Compound	Symmetry	Method	Result
CFe2Ga2Lu2	C2/m, #12	r²SCAN	maximum local magnetic moment 2.23 Bohr magnetons; μ0M 0.00 T; magnitude of the spin polarisation of the Fermi-level density of states 0.0 %; E(lowest non-FM order) − E(FM) -106 meV per magnetic atom
As2CuGa3Se2	P-4m2, #115	a calculation of effective masses (r2SCAN on HSE06's structure, without spin-orbit coupling)	hole effective mass in the lightest direction 0.54 m_e; hole effective mass in the heaviest direction 0.95 m_e; energy separation to the next band at the valence band maximum 0.00 eV; minimum energy separation to the next conduction band for states near the CBM 1.06 eV; closest approach in energy of the top valence band to the next lower band around the VBM 0.00 eV; larger of the average electron and hole effective masses in r2SCAN 0.63 m_e